A V(Se) center in wurtzite beryllium selenide was studied in r2SCAN with HSE06 band edges (remark: further charges may be stable), where its transition level above valence band (+2/+1) equals 1.66 eV, its transition level below conduction band (+2/+1) equals 2.47 eV, its transition level above valence band (+1/0) equals 1.71 eV, its transition level below conduction band (+1/0) equals 2.41 eV, its transition level above valence band (0/-2) equals 3.31 eV and its transition level below conduction band (0/-2) equals 0.81 eV.
Within r2SCAN+rVV10 with HSE06 band edges, a F(Te) center in monoclinic Cd2 Mg2 Se3 Te1 (space group C2) (remark: further charges may be stable) is found to have a transition level above valence band (+1/-1) of 1.77 eV and a transition level below conduction band (+1/-1) of 0.61 eV.